Computed values

Formula, Symmetry, Theory, Solar-weighted absorptance of an optically thick sample [%], Luminous transmittance of a 10 nm thick film [%], Energy width ΔE of the hyperbolic window [eV], Average interband ε₂ between 800 and 2500 nm
Mn2Ba2CsH11, #139, r²SCAN, 82, 88, 0.00, 4.6